betaII-Li2MnSiO4; DFT-r2SCAN; net magnetic moment 0.00 μB per formula unit
calcium cobalt platinum silicide (CaCoPt2Si2) [Cmmm]; DFT-r2SCAN; total magnetic moment per formula unit 0.00 μB